r2SCAN meta-GGA run on monoclinic Ag4Au2In (C2/m, No. 12) finished: electrons per atom (filled shells, In 5p) = 2.3, band centre from the Fermi level (filled shells, In 5p) = -3.21 eV
r2SCAN meta-GGA run on tetragonal ordered CoPtGe0.5Si0.5 (P4mm, No. 99) finished: electrons per atom (filled shells, Ge 4p) = 3.0, band centre from the Fermi level (filled shells, Ge 4p) = -4.80 eV, electrons per atom (filled shells, Si 3p) = 2.9, band centre from the Fermi level (filled shells, Si 3p) = -5.12 eV
r2SCAN meta-GGA run on cubic Er2Ni21B6 (Fm-3m, No. 225) finished: electrons per atom (filled shells, Er 5d) = 2.5, band centre from the Fermi level (filled shells, Er 5d) = -3.12 eV, electrons per atom (filled shells, Ni 3d) = 8.8, band centre from the Fermi level (filled shells, Ni 3d) = -2.10 eV, electrons per atom (filled shells, B 2p) = 2.8, band centre from the Fermi level (filled shells, B 2p) = -4.74 eV
r2SCAN meta-GGA run on monoclinic Y10Al4Ge11 (C2/m, No. 12) finished: electrons per atom (filled shells, Y 4d) = 2.1, band centre from the Fermi level (filled shells, Y 4d) = -2.04 eV, electrons per atom (filled shells, Al 3p) = 2.1, band centre from the Fermi level (filled shells, Al 3p) = -3.34 eV, electrons per atom (filled shells, Ge 4s) = 1.3, band centre from the Fermi level (filled shells, Ge 4s) = -8.59 eV